Computed values

In2TeSe in P1 was studied in rVV10, where its cell volume V equals 124.0 Å³, its number of atoms in the cell equals 4 and its volume per atom equals 31.01 Å³.
Within DFT-PBEsol, MoPd4W in P4/mmm is found to have a cell volume of 88.24 Å³ and a number of formula units Z of 1.
Within DFT-PBEsol, CuInSbTe4 in Imma is found to have a volume of the conventional unit cell (Z = 4) of 833.3 Å³.
Within EAM (force field), L10 AgPd in P4/mmm is found to have a conventional cell volume of 31.39 Å³, a number of atoms in the cell of 2 and a volume per atom of 15.70 Å³.
BC3La2 in Amm2 was studied in DFT-r2SCAN, where its conventional cell volume (12 atoms) equals 215.9 Å³.
In3La5Mg in P63/mcm was studied in DFT-r2SCAN, where its unit cell volume (Z = 2) equals 576.9 Å³.
Within AFQMC, beryllia (BeO) in F-43m is found to have a unit-cell volume of 55.56 Å³, a number of atoms in the cell of 8 and a volume per atom of 6.946 Å³.
CaLa3 in Pm-3m was studied in DFT-PBEsol, where its cell volume V equals 141.5 Å³ and its number of atoms in the cell equals 4.